Computed values

Bi₇O₅F₁₁ (C2, no. 5)
functional: GGA-PBEsol
unit-cell volume: 680.8 Å³
number of atoms in the cell: 46

Cu₃Bi (P6₃/mmc, no. 194)
functional: GGA-PBEsol
unit-cell volume: 125.2 Å³
number of formula units Z: 2

IrNiCu (P3m1, no. 156)
functional: SCAN
volume of the unit cell (3 atoms): 36.18 Å³

SrO (Pm)
functional: r²SCAN
unit cell volume (Z = 9): 349.7 Å³
volume per atom: 19.43 Å³